1. V12NiPt3 (Pmmm, No. 47): r2SCAN principal EFG component V_zz at the Ni site -0.28 ×10²¹ V/m², η_Q(Ni) 0.95, magnitude of e²qQ/h at the Ni site 1.10 MHz, highest zero-field quadrupole resonance frequency of the Ni nuclei 0.628 MHz
2. Cu4MnSi2S7 (C2, No. 5): r2SCAN maximum phonon frequency 554 1/cm, frequency of the highest longitudinal optical (LO) mode at the Γ point 550 1/cm, average phonon frequency 239 1/cm, first-moment Debye temperature 458 K, largest gap in the phonon spectrum 47 1/cm, zero-point energy 44.4 meV per atom
3. Fm-3m Rh(100) on I-43m Ca4Al6O13(100): r2SCAN+rVV10 (remark: this method failed a lab check: work of separation) work of separation (WoS) 0.88 J m⁻²
4. K3YBi2S6 (C2/m, No. 12): r2SCAN+rVV10 principal EFG component V_zz at the Y site 1.95 ×10²¹ V/m², η_Q(Y) 0.08, principal EFG component V_zz at the Bi site -0.74 ×10²¹ V/m², η_Q(Bi) 0.05, magnitude of e²qQ/h at the Bi site 7.58 MHz, highest zero-field quadrupole resonance frequency of the Bi nuclei 1.26 MHz
5. a-Hf27.7Zr5.7O66.7: r2SCAN+rVV10 (remark: a learned potential made the glass) vibrational specific heat (harmonic, T = 100 K) 0.121 J/(g K), vibrational specific heat (harmonic, T = 150 K) 0.181 J/(g K), vibrational specific heat (harmonic, T = 200 K) 0.228 J/(g K), vibrational specific heat (harmonic, T = 250 K) 0.264 J/(g K), vibrational specific heat (harmonic, T = 300 K) 0.290 J/(g K), vibrational specific heat (harmonic, T = 400 K) 0.323 J/(g K)
6. Cs2RbSeF (P4/mmm, No. 123): r2SCAN+rVV10 volume 34 Å³ per atom
7. InAlTe3 (Cc), In vacancy: r2SCAN+rVV10 with HSE06 band edges emission bandwidth at 300 K for hole capture by a center of charge -2 0.36 eV
8. CaIrGe3 (I4mm, No. 107): PBEsol + SOC superconducting pairing gap 0.10 meV, London penetration length 60 nm, coherence length 830 nm, phonon-enhanced Sommerfeld coefficient 5.8 mJ/(K² mol of formula units), spin-summed Fermi-level DOS 0.33 per eV per atom, plasma frequency 4.0 eV
9. Cu9Ga2Al (P4/mmm, No. 123): r2SCAN number of 3d electrons per copper atom in filled states 9.7, normalized first moment of the occupied Cu 3d projected density of states about E_F -3.47 eV, number of 4s electrons per gallium atom in filled states 1.4, normalized first moment of the occupied Ga 4s projected density of states about E_F -7.21 eV, number of 4p electrons per gallium atom in filled states 2.8, normalized first moment of the occupied Ga 4p projected density of states about E_F -4.11 eV
10. YPt2 (Fd-3m): r2SCAN Y 4d PDOS at E_F (states/eV/Y atom) 0.49, Pt 5d PDOS at E_F (states/eV/Pt atom) 0.22
11. a-GeTeS (atomic ratio Ge:Te:S = 46:14:40): r2SCAN+rVV10 (remark: a learned potential made the glass) ρ 4.09 g/cm^3
12. YSc2InN4 (Cm, No. 8): r2SCAN electron effective mass 0.42 m0
13. Nb2AuAl (P4/mmm, No. 123): r2SCAN principal EFG component V_zz at the Nb site -1.22 ×10²¹ V/m², magnitude of e²qQ/h at the Nb site 9.45 MHz, highest zero-field quadrupole resonance frequency of the Nb nuclei 1.54 MHz, principal EFG component V_zz at the Al site -2.70 ×10²¹ V/m², η_Q(Al) 0.00
14. NaCl-type radium oxide: r2SCAN electron effective mass 0.50 m0
15. chalcopyrite copper aluminum ditelluride, -3% (100) biaxial strain: MACE-MPA-0+D3(BJ) (machine-learned potential) lowest q = 0 optical phonon frequency ν_opt (minus sign if imaginary) 48.14 1/cm
16. barium cuprate (BaCuO2) (P3121, No. 152): r2SCAN+U saturation magnetic polarisation J_s 0.18 T
17. Cs4ZnAsP (R3m, No. 160): r2SCANh volume 45 Å³ per atom
18. AgPSe3F6 (C2/m, No. 12), electrons: r2SCAN + SOC largest ratio of power factor to scattering time at 300 K 5.7 ×10¹⁰ W/(m K² s), largest ratio of power factor to scattering time at 600 K 7.3 ×10¹⁰ W/(m K² s), largest ratio of power factor to scattering time at 900 K 8.3 ×10¹⁰ W/(m K² s)
19. amorphous FeZrSi alloy (atomic ratio Fe:Zr:Si = 74:12:14): r2SCAN (remark: a learned potential made the glass) ρ 7.086 g/cm^3, mean coordination number ⟨r⟩ 12.435, average nearest-neighbor bond length 2.656 Å, energy of formation ΔE_f -0.076 eV/atom
20. EuCuTeO6 (P-31c, No. 163): r2SCAN average volume of europium atoms by Bader partitioning 15.8 Å^3, average volume of copper atoms by Bader partitioning 7.5 Å^3, average volume of tellurium atoms by Bader partitioning 8.4 Å^3, average volume of oxygen atoms by Bader partitioning 13.6 Å^3
21. Co13Ni3 (Amm2, No. 38): r2SCAN+rVV10 average DOS within approximately ±0.4 eV of the Fermi level 0.785 states/eV per atom, spin polarization ratio near the Fermi energy -66.78 %, largest single-site spin moment (m_max) 1.906 μ_B
22. Mg17Hg12 (I-43m, No. 217), (321) face: r2SCAN (remark: perhaps lowered by a distortion) surface formation energy 0.7 J m⁻²
23. bismuth triazide (Bi(N3)3) (P-1, No. 2): HSE06 calculated smallest valence-to-conduction band separation at the same k-point 3.06 eV, calculated band gap including spin-orbit coupling 2.46 eV, calculated spin-orbit-corrected direct band-gap energy 2.51 eV
24. LaSnO (P4/nmm, No. 129), (100) face, 4.0 Å thick film: PBEsol (remark: doubtful) average DOS within approximately ±0.2 eV of the Fermi level 0.209 states/eV per atom
25. Mg2Pd3Pt3 (Pmmm): r2SCAN modulus of rigidity 55.5 GPa, E 150 GPa, Poisson coefficient 0.35, mass density 13 g/cm^3, K 172 GPa, universal anisotropy 0.95
26. Ti6CO2 (Pnnm, No. 58): r2SCAN DOS at E_F 0.71 per eV per atom
27. RbAg3Cd(CN)6 (P312, No. 149): r2SCAN high-frequency dielectric constant ε_∞ 2.80, lattice contribution to the static dielectric constant 2.02, refractive index 1.67, birefringence Δn 0.052, sub-gap reflectivity R 0.063, high-frequency polarizability α_∞ 32.0 Å³ per formula unit
28. C2H3N5O2 (P21/c, No. 14): r2SCAN+rVV10 shifted to the HSE06 gap energy at which direct absorption first reaches 1 per micrometre 4.85 eV, calculated excess of the optical onset over the energy gap 0.03 eV, energy at which direct absorption first reaches 10 per micrometre 4.89 eV, α at 589 nm (direct transitions only) 0.00 per μm, theoretical maximum power conversion efficiency of a 0.5 μm thick solar cell from direct absorption 0.0 %
29. BiSbS4 (Cmc21, No. 36): vdW-DF-cx exfoliation energy 28.7 meV Å⁻²
30. ordered In0.5Ga0.5Te (P3m1, No. 156), sheet, 1-layer: r2SCAN+D3(BJ) (remark: doubtful) E_vac − E_VBM 5.5 eV
31. ordered CoGa0.5Al0.5 (P4/mmm, No. 123): r2SCAN volume 11 Å³ per atom
32. Au8ZnAl2 (C2/m, No. 12): r2SCAN mean imaginary part of the interband dielectric function from 800 to 2500 nm 50